Simulation summary

At the LDA level, NaCdPS4 [No. 82] (remark: doubtful: it includes the strain energy of another functional's geometry) shows an enthalpy of formation of -0.67 eV atom⁻¹.